{"formula": "3R-tantalum diselenide", "sg": "R3m", "xc": "r2SCAN+D3(BJ)", "unit cell volume (hexagonal axes, 9 atoms) [Å³]": 198.7, "volume per atom [Å³]": 22.07}
{"formula": "Cr2 Nb1 O6", "sg": "C2/m", "xc": "r2SCAN+U", "unit cell volume (Z = 4) [Å³]": 374.4}
{"formula": "BaSrTi2O6 (BST50)", "sg": "Fm-3m", "xc": "hybrid DFT (HSE06)", "unit cell volume [Å³]": 488.4, "number of atoms in the cell": 40}
{"formula": "hcp scandium", "sg": "P63/mmc", "xc": "TM", "unit cell volume (2 atoms) [Å³]": 48.71}